{"compound": "Hg2Se3Zn", "space_group": "Cc", "system": "V_Zn[0] defect, zinc-rich environment", "method": "r2SCAN+rVV10", "formation energy before relaxation [eV]": 3.44}
{"compound": "beta-F2Pb", "method": "PBE0", "low-frequency dielectric constant": 39.4, "experiment": "static permittivity 29.3 (cubic)"}
{"compound": "N2TeZr2", "space_group": "P-3m1", "system": "(0001) facet", "method": "r2SCAN+rVV10", "work function [eV]": 5.20}
{"compound": "AgSc2", "space_group": "I4/mmm", "method": "r²SCAN", "magnetic moment on the scandium atom [μB]": 0.48, "magnetic moment on the silver atom [μB]": 0.04}
{"compound": "defect chalcopyrite CdIn2Se4", "space_group": "I-4", "method": "r2SCAN+rVV10", "energy separation between the two highest valence bands [eV]": 0.00}
{"compound": "PaPu3S8Tl3", "space_group": "R-3m", "method": "HSE06", "calculated band gap [eV]": 1.81}
{"compound": "Ga2GeO4", "space_group": "Ama2", "method": "r²SCAN", "slope of Eg versus pressure [meV/GPa]": 25.7, "calculated dE_g/d ln V [eV]": -1.25, "bulk modulus under hydrostatic loading [GPa]": 48.4}
{"compound": "BaGa2Sb2", "space_group": "R-3m", "method": "r2SCAN+rVV10", "band center ε_5s − EF of occupied Sb states [eV]": -9.75, "Sb 5p PDOS per atom integrated over occupied states": 3.9, "band center ε_5p − EF of occupied Sb states [eV]": -2.91}
{"compound": "Ag6Al5Si6BO24", "space_group": "P1", "method": "HSE06", "E_f [eV atom⁻¹]": -2.35}
{"compound": "YPt", "space_group": "Pm-3m", "method": "r²SCAN", "remark": "doubtful: two programs disagree under PBEsol", "ρ(300 K) [μΩ cm]": 10.4}
{"compound": "Au8Cu2Sc", "space_group": "C2/m", "method": "r²SCAN", "electric field gradient (EFG) Vzz at scandium nuclei [×10²¹ V/m²]": -0.93, "quadrupole asymmetry parameter for scandium": 0.31, "magnitude of the Sc quadrupole coupling constant [MHz]": 4.94, "highest NQR transition frequency for Sc [MHz]": 1.05, "electric field gradient (EFG) Vzz at copper nuclei [×10²¹ V/m²]": -0.65, "quadrupole asymmetry parameter for copper": 0.04}
{"compound": "BaAg2F4", "space_group": "I41/a", "method": "r²SCAN", "wavenumber ν̃ of the most intense IR line [cm-1]": 330, "intensity of the strongest infrared line [km/mol]": 331, "summed IR intensity ΣI_IR [km/mol]": 1251, "ωLO,max [cm-1]": 376}
{"compound": "RbGeNbS5", "space_group": "P-1", "method": "r2SCAN with spin–orbit coupling", "Eg (r2SCAN+SOC) [eV]": 1.10}
{"compound": "R-3c Ba3W2O9(01-12) on Cmcm Ta3N5(001)", "method": "r2SCAN+rVV10", "work of separation (WoS) [J/m²]": 0.96, "shortest interatomic distance across the interface [Å]": 2.05, "dipole potential step across the interface [eV]": -0.86}
{"compound": "Hf2S7SeZr2", "space_group": "P3m1", "system": "-1% strain applied along the [0001] axis", "method": "HSE06+D3", "average volume per atom [Å³/atom]": 23.1}
{"compound": "Ga5La5Rh2", "space_group": "C2/m", "method": "r²SCAN", "Ga 4s PDOS per atom integrated over occupied states": 1.2, "band center ε_4s − EF of occupied Ga states [eV]": -6.11, "Ga 4p PDOS per atom integrated over occupied states": 2.0, "band center ε_4p − EF of occupied Ga states [eV]": -1.78}